| formula | space group | functional | result |
|---|---|---|---|
| ScTi2NbN4 | P2/m | r2SCAN | Sc 3d PDOS at E_F (states/eV/Sc atom) 0.24; Ti 3d PDOS at E_F (states/eV/Ti atom) 0.76; Nb 4d PDOS at E_F (states/eV/Nb atom) 0.78; N 2p PDOS at E_F (states/eV/N atom) 0.11 |
| NbCoPd | Cmcm | r2SCAN | Nb 4d PDOS at E_F (states/eV/Nb atom) 0.69; Co 3d PDOS at E_F (states/eV/Co atom) 0.53; Pd 4d PDOS at E_F (states/eV/Pd atom) 0.18 |
| HfTaB2 | Amm2 | r2SCAN | Hf 5d PDOS at E_F (states/eV/Hf atom) 0.46; Ta 5d PDOS at E_F (states/eV/Ta atom) 0.53; B 2p PDOS at E_F (states/eV/B atom) 0.073 |
| Mn3OF5 | P1 | r2SCAN+U | Mn 3d PDOS at E_F (states/eV/Mn atom) 0.31; O 2p PDOS at E_F (states/eV/O atom) 0.52; F 2p PDOS at E_F (states/eV/F atom) 0.048 |
| La2Ir2Ge2C | C2/m | r2SCAN | La 5d PDOS at E_F (states/eV/La atom) 0.79; La 4f PDOS at E_F (states/eV/La atom) 0.14; Ir 5d PDOS at E_F (states/eV/Ir atom) 0.53; Ge 4s PDOS at E_F (states/eV/Ge atom) 0.033; Ge 4p PDOS at E_F (states/eV/Ge atom) 0.32; C 2p PDOS at E_F (states/eV/C atom) 0.24 |
| Y3RhC4 | Immm | r2SCAN | Y 4d PDOS at E_F (states/eV/Y atom) 0.47; Rh 4d PDOS at E_F (states/eV/Rh atom) 0.52; C 2p PDOS at E_F (states/eV/C atom) 0.31 |
| EuAu | Pnma | r2SCAN | Eu 5d PDOS at E_F (states/eV/Eu atom) 0.66; Eu 4f PDOS at E_F (states/eV/Eu atom) 0.38; Au 5d PDOS at E_F (states/eV/Au atom) 0.040 |
| TaRuGa | P-62m | r2SCAN | Ta 5d PDOS at E_F (states/eV/Ta atom) 0.37; Ru 4d PDOS at E_F (states/eV/Ru atom) 0.25; Ga 4s PDOS at E_F (states/eV/Ga atom) 0.012; Ga 4p PDOS at E_F (states/eV/Ga atom) 0.12 |
| Cu2AgZn | Pmmn | r2SCAN | Cu 3d PDOS at E_F (states/eV/Cu atom) 0.073; Ag 4d PDOS at E_F (states/eV/Ag atom) 0.040; Zn 3d PDOS at E_F (states/eV/Zn atom) 0.006 |
| Sb5Se | Imm2 | r2SCAN+rVV10 | Sb 5s PDOS at E_F (states/eV/Sb atom) 0.051; Sb 5p PDOS at E_F (states/eV/Sb atom) 0.46; Se 4p PDOS at E_F (states/eV/Se atom) 0.29 |
| NiPd6Cu2 | Fmmm | r2SCAN | Ni 3d PDOS at E_F (states/eV/Ni atom) 1.18; Pd 4d PDOS at E_F (states/eV/Pd atom) 0.55; Cu 3d PDOS at E_F (states/eV/Cu atom) 0.22 |
| K3NaHg2F9 | P-3m1 | r2SCAN | Hg 5d PDOS at E_F (states/eV/Hg atom) 0.42; F 2p PDOS at E_F (states/eV/F atom) 0.17 |
| Sm3Ru2Ge4 | C2/m | r2SCAN | Sm 5d PDOS at E_F (states/eV/Sm atom) 0.47; Ru 4d PDOS at E_F (states/eV/Ru atom) 0.63; Ge 4s PDOS at E_F (states/eV/Ge atom) 0.029; Ge 4p PDOS at E_F (states/eV/Ge atom) 0.21 |
| Ag2Sn | C2/m | r2SCAN | Ag 4d PDOS at E_F (states/eV/Ag atom) 0.051; Sn 5s PDOS at E_F (states/eV/Sn atom) 0.076; Sn 5p PDOS at E_F (states/eV/Sn atom) 0.49 |
| Ca2MgAu6 | P-3m1 | r2SCAN | Ca 3d PDOS at E_F (states/eV/Ca atom) 0.30; Au 5d PDOS at E_F (states/eV/Au atom) 0.075 |
| MnAu4 | I4/m | r2SCAN | Mn 3d PDOS at E_F (states/eV/Mn atom) 0.27; Au 5d PDOS at E_F (states/eV/Au atom) 0.063 |
| YRuGa4 | P2_1/m | r2SCAN | Y 4d PDOS at E_F (states/eV/Y atom) 0.43; Ru 4d PDOS at E_F (states/eV/Ru atom) 0.63; Ga 4s PDOS at E_F (states/eV/Ga atom) 0.038; Ga 4p PDOS at E_F (states/eV/Ga atom) 0.21 |
| TiVPd4 | Pmmm | r2SCAN | Ti 3d PDOS at E_F (states/eV/Ti atom) 1.50; V 3d PDOS at E_F (states/eV/V atom) 1.56; Pd 4d PDOS at E_F (states/eV/Pd atom) 0.31 |
| EuGaAl3 | I4mm | r2SCAN | Eu 5d PDOS at E_F (states/eV/Eu atom) 0.30; Eu 4f PDOS at E_F (states/eV/Eu atom) 0.27; Ga 4s PDOS at E_F (states/eV/Ga atom) 0.068; Ga 4p PDOS at E_F (states/eV/Ga atom) 0.19; Al 3p PDOS at E_F (states/eV/Al atom) 0.15 |
| Nb2RuB2 | Immm | r2SCAN | Nb 4d PDOS at E_F (states/eV/Nb atom) 0.66; Ru 4d PDOS at E_F (states/eV/Ru atom) 0.75; B 2p PDOS at E_F (states/eV/B atom) 0.12 |
| Co2PdSn4 | R-3m | r2SCAN | Co 3d PDOS at E_F (states/eV/Co atom) 0.99; Pd 4d PDOS at E_F (states/eV/Pd atom) 0.23; Sn 5s PDOS at E_F (states/eV/Sn atom) 0.043; Sn 5p PDOS at E_F (states/eV/Sn atom) 0.29 |
| ThFe2SiC | Cmcm | r2SCAN | Th 6d PDOS at E_F (states/eV/Th atom) 0.11; Th 5f PDOS at E_F (states/eV/Th atom) 0.053; Fe 3d PDOS at E_F (states/eV/Fe atom) 0.20; Si 3p PDOS at E_F (states/eV/Si atom) 0.039; C 2p PDOS at E_F (states/eV/C atom) 0.050 |
| ScZrGa4 | Imm2 | r2SCAN | Sc 3d PDOS at E_F (states/eV/Sc atom) 0.69; Zr 4d PDOS at E_F (states/eV/Zr atom) 0.71; Ga 4s PDOS at E_F (states/eV/Ga atom) 0.025; Ga 4p PDOS at E_F (states/eV/Ga atom) 0.16 |
| YCoSi | Pnma | r2SCAN | Y 4d PDOS at E_F (states/eV/Y atom) 0.62; Co 3d PDOS at E_F (states/eV/Co atom) 0.88; Si 3p PDOS at E_F (states/eV/Si atom) 0.41 |
| Ti2Bi | Cmcm | r2SCAN | Ti 3d PDOS at E_F (states/eV/Ti atom) 1.01; Bi 6s PDOS at E_F (states/eV/Bi atom) 0.027; Bi 6p PDOS at E_F (states/eV/Bi atom) 0.098 |
| SrInSn | P-6m2 | r2SCAN | Sr 4d PDOS at E_F (states/eV/Sr atom) 0.46; In 5s PDOS at E_F (states/eV/In atom) 0.086; In 5p PDOS at E_F (states/eV/In atom) 0.28; Sn 5s PDOS at E_F (states/eV/Sn atom) 0.070; Sn 5p PDOS at E_F (states/eV/Sn atom) 0.22 |
| Sc2Ir | Fd-3m | r2SCAN | Sc 3d PDOS at E_F (states/eV/Sc atom) 1.15; Ir 5d PDOS at E_F (states/eV/Ir atom) 0.19 |
| La6Co2In | Immm | r2SCAN | La 5d PDOS at E_F (states/eV/La atom) 0.92; La 4f PDOS at E_F (states/eV/La atom) 0.092; Co 3d PDOS at E_F (states/eV/Co atom) 0.63; In 5s PDOS at E_F (states/eV/In atom) 0.053; In 5p PDOS at E_F (states/eV/In atom) 0.62 |
| Ca6Au5Zn | Immm | r2SCAN | Ca 3d PDOS at E_F (states/eV/Ca atom) 0.65; Au 5d PDOS at E_F (states/eV/Au atom) 0.051; Zn 3d PDOS at E_F (states/eV/Zn atom) 0.006 |
| Fe3Rh4Sn | P4/mmm | r2SCAN | Fe 3d PDOS at E_F (states/eV/Fe atom) 0.40; Rh 4d PDOS at E_F (states/eV/Rh atom) 0.28; Sn 5s PDOS at E_F (states/eV/Sn atom) 0.013; Sn 5p PDOS at E_F (states/eV/Sn atom) 0.12 |
| TiPd5 | Cmmm | r2SCAN | Ti 3d PDOS at E_F (states/eV/Ti atom) 0.50; Pd 4d PDOS at E_F (states/eV/Pd atom) 0.36 |
| La8P3S5 | R-3m | r2SCAN+rVV10 | La 5d PDOS at E_F (states/eV/La atom) 0.49; La 4f PDOS at E_F (states/eV/La atom) 0.093; P 3p PDOS at E_F (states/eV/P atom) 0.059; S 3p PDOS at E_F (states/eV/S atom) 0.047 |